Calculated properties

Crystal, Space group, Theory, Result
L11 PtCu, -, N12, "volume of the unit cell (hexagonal axes, Z = 3) 81.30 Å³"
C4H6AuF6N2P, Pa-3, rVV10, conventional cell volume (Z = 4) 914.8 Å³
zinc-blende SiGe, -, hybrid DFT (HSE06), cell volume 170.7 Å³; number of formula units Z 4
NbW8, I4/mmm, PET-OMat-S (machine-learned potential), unit cell volume 294.7 Å³; number of atoms in the cell 18
HfTiMnPt, P4mm, PET-OMat-S (machine-learned potential), conventional cell volume 63.14 Å³; number of formula units Z 1
antifluorite Mg2Si, -, r²SCAN+D3(BJ), unit-cell volume (Z = 4) 248.6 Å³; volume per atom 20.72 Å³
Ca2LaCP, P4mm, DFT (r2SCAN), cell volume V (5 atoms) 128.1 Å³
C12H8N2O4, P-1, r²SCAN+D3(BJ), cell volume (26 atoms) 238.8 Å³
rock-salt AgCl, -, DFT (PBEsol), conventional cell volume (8 atoms) 161.4 Å³
CsNa2TlCl4, P2/m, DFT (PBEsol), unit cell volume (8 atoms) 227.6 Å³; volume per atom 28.45 Å³
ilmenite CdSnO3, R-3, PBE+D3(BJ), conventional cell volume (hexagonal axes) 404.7 Å³; number of atoms in the cell 30
GeSi4C5, I-4m2, vdW-DF-C09, conventional cell volume 217.4 Å³; number of formula units Z 2